Simulation summary

CoSe in P6_3/mmc / PW91 (remark: doubtful) / magnetic moment 0.18 μB per formula unit
cubic double perovskite Ba2CaOsO6 / DFT (PBE) (remark: not the ground state) / M_tot 1.85 μB per formula unit